DFT results

Task: estimate the r²SCAN+U result for CsAgNpCl6 [#74].
Answer: magnetization M 0.33 μB per atom

Task: estimate the r²SCAN+rVV10 result for VMo2C2 [#166].
Answer: average volume per atom 11.0 Å³/atom

Q: What does r2SCAN give for SrAg6Zn2 [#123]?
A: The ε″ (interband, 3 eV) is 2.3 and the ε″ (interband, 5 eV) is 4.3.

Q: What does the study of adsorption in HSE06 (starting from r²SCAN+rVV10's structures) give for the (0001) surface plane of MnTa4C2S4 [#166] (slab: large)?
A: The ΔE_ads(CO) at the HSE06 level is 0.01 eV.

Task: estimate the AMSET without the carriers' screening of phonons (r²SCAN's bands fitted to HSE06's, with spin-orbit coupling) result for Zn2SnSiAs4 [#82].
Answer: polar optical phonon (POP) fraction of intrinsic electron scattering at 300 K 93 %, thermoelectric power factor (PF) anisotropy ratio, best/worst axis, with electron doping optimised for the best axis (AMSET, T = 300 K) 1.4, peak n-type thermoelectric power factor S²σ at 300 K along the most favorable axis, from AMSET 10.8 μW/(cm K²), electrical conductivity at an electron concentration of 10¹⁹ cm⁻³ and 300 K (AMSET) 1415 S/cm and μ_e (n = 10¹⁹ cm⁻³, 300 K, AMSET) 883 cm²/Vs

Q: What does r2SCAN give for the (001) surface of AgIn(SO4)2 [C2/m] (remark: may be polar)?
A: The specific surface energy is 0.96 J/m2.

Q: What does HSE06+BSE give for the (11-20) surface plane of ScSH [#187] (3.5-Å-thick slab)?
A: The E_b (lowest direct exciton) is 0.858 eV.

Task: estimate the r2SCAN result for Cu3GaSe4 [#31].
Answer: spin polarization of the current (negative for minority spin) 0.00 %, minimum plasma energy ħω_p over all directions 2.54 eV, intraband plasma frequency maximised over crystal directions 3.15 eV, ρ × λ 20.2 10⁻¹⁶ Ω m², (ρλ)_min (best transport axis) 16.5 10⁻¹⁶ Ω m² and worst-axis ρλ product 26.7 10⁻¹⁶ Ω m²

Q: What does r2SCAN give for SrMgSn [Pnma]?
A: The perceptual lightness L* is 79, the a* (CIELAB colour) is -2, the CIELAB b* is 0.00 and the CIELAB chroma C* is 2.

Task: estimate the r²SCAN+rVV10 result for Ra2SrSe3 [#164].
Answer: ΔE_f -2.27 eV/atom

Q: What does rVV10 give for Pt2S3Te [P3m1] (-1.5% biaxial strain in the (0001) plane) (remark: without LO-TO splitting)?
A: The highest phonon wavenumber at q = 0 (without LO–TO splitting) is 311 cm⁻¹.

Q: What does vdW-DF3-opt2 give for a neutral C vacancy in NbAlC [P4/nmm] (48-atom cell)?
A: The average DOS within approximately ±0.4 eV of the Fermi level is 0.460 states/eV per atom.

Q: What does PBE0 give for Ca3Cr2Si3O12 [Ia-3d]?
A: The spin moment at the Cr site is 2.47 μB.

Q: What does r²SCAN with HSE06 band edges give for carbon at the oxygen position in Li4GeO4 [#63] (Wyckoff position 8g (0.2, 0.54, 0.25)) (remark: further charges may be stable)?
A: The (2+/0) CTL above the VBM is 2.44 eV, the (2+/0) CTL below the CBM is 3.75 eV, the (0/−) CTL above the VBM is 4.14 eV and the (0/−) CTL below the CBM is 2.05 eV.

Task: estimate the r²SCAN+U shifted to the HSE06 gap result for FeHfF6 [P-1].
Answer: direct absorption onset at α = 1 μm⁻¹ 5.22 eV, calculated energy difference ΔE (absorption onset minus band gap) 1.00 eV, direct absorption onset at α = 10 μm⁻¹ 5.37 eV, α_direct at λ = 589 nm 0.00 per μm and ideal solar cell efficiency η (thickness L = 0.5 μm, direct absorption) 0.0 %

Q: What does r²SCAN with HSE06 band edges give for potassium at the cesium position in CsOH·2H2O [#29] (Wyckoff position 4a (0.15, 0.4, 0.39))?
A: The ZPL (e⁻ capture at q = +1) is 4.61 eV, the structural relaxation energy after a defect of charge +1 captures an electron is 2.29 eV, the average phonon energy for electron capture in charge state +1 is 148 meV, the configuration-coordinate crossing-point barrier for electron capture by the +1 charge state is 0.59 eV, the E_em (radiative e⁻ capture, initial charge +1) is 2.33 eV and the emission FWHM at 300 K for electron capture in charge state +1 is 1.37 eV.

Q: What does r²SCAN+U+rVV10 give for Rb3MnBr7 [P4/mbm]?
A: The average manganese spin moment with its induced spin polarisation included is 3 μB.

Task: estimate the r²SCAN with spin–orbit coupling result for Zn5Se4S [#160].
Answer: S (undoped, 900 K) -757 μV K⁻¹

Task: estimate the r2SCAN result for AgPd(BF4)2 [#12].
Answer: ΔE_f -2.36 eV/atom

Task: estimate the r²SCAN+rVV10 result for Ag2MgGeSe4 [#82] (at 300 kelvin).
Answer: cubic anharmonicity of the forces at classical thermal amplitudes as a percentage of the harmonic term 23, percentage contribution of four-phonon processes to the scattering of heat-carrying phonons 31 and off-diagonal contribution to lattice thermal conductivity in percent 35

Q: What does HSE06 give for Y2Pt2O7 [#62]?
A: The average volume per atom is 11.9 Å³/atom.

Q: What does r²SCAN+U give for Mg2MnAsO6 [P1] (at 300 K)?
A: The cutoff frequency for 50% of the phonon heat transport in 100 nm grains is 125 cm⁻¹ and the cutoff frequency for 90% of the phonon heat transport in 100 nm grains is 280 cm⁻¹.

Task: estimate the r²SCAN+D3(BJ) result for TeAs2 [#164] (+0.75% uniaxial deformation along [1-100]).
Answer: mean transverse strain ε_trans -0.296 %

Task: estimate the r2SCAN result for EuSi(PO4)2 [#12].
Answer: calculated E_g^dir 1.44 eV

Q: What does r²SCAN+U give for Ce2O2IBr [#99]?
A: The magnetization M is 0.33 μB per atom.

Q: What does r2SCAN give for CaCuScS3 [#62]?
A: The number of electrons in occupied 3d states per Cu atom is 9.7, the copper 3d band centre (filled states only, valence band top at zero) is -2.30 eV, the number of electrons in occupied 3d states per Sc atom is 1.7, the number of electrons in occupied 3p states per S atom is 5.0 and the sulfur 3p band centre (filled states only, valence band top at zero) is -3.30 eV.

Task: estimate the r²SCAN+rVV10 result for a film of cubic Fe3O4(111) on hexagonal Ti(0001).
Answer: work of interfacial separation 3.49 J/m2 and closest atomic contact across the interface 1.89 Å

Task: estimate the r2SCAN result for scheelite-type YCrO4.
Answer: mass density 4.84 g cm⁻³, signed distance to the hull of all other phases (positive above) 12 meV per atom and energy of cohesion 5.99 eV/atom

Task: estimate the PBEsol result for Ti2CoPdGe2 [#38].
Answer: average DOS within approximately ±0.4 eV of the Fermi level 0.809 states/eV per atom, DOS spin polarization near E_F -1.94 % and maximum local spin moment 0.457 μB

Q: What does r2SCAN give for La14ZnIn [P4/mmm]?
A: The magnetization M is 0.00 μB per atom.

Task: estimate the r²SCAN with HSE06 band edges result for amorphous Al2O3 with an Ir3Nb overlayer (remark: a learned potential made the glass; doubtful).
Answer: Schottky barrier height for holes 3.931 eV

Task: estimate the r2SCAN result for Sc2HfAl9 [#123].
Answer: Drude plasma frequency 5.34 eV, root mean square (RMS) electron velocity on the Fermi surface 7.79 ×10⁵ m/s, electrical resistivity times electron MFP 15.6 ×10⁻¹⁶ Ω m², plasma frequency along the direction where it is lowest 5.28 eV, maximum plasma frequency 5.37 eV and ρλ product along the best axis 14.9 ×10⁻¹⁶ Ω m²